Simulation summary

Within the Bethe-Salpeter equation for an X-ray absorption spectrum (on r2SCAN's bands), (HF)(NF3) (space group Cmc21) is found to have a BSE-calculated cross-section σ at the first peak of the nitrogen K-edge NEXAFS spectrum of 24.9 Mb.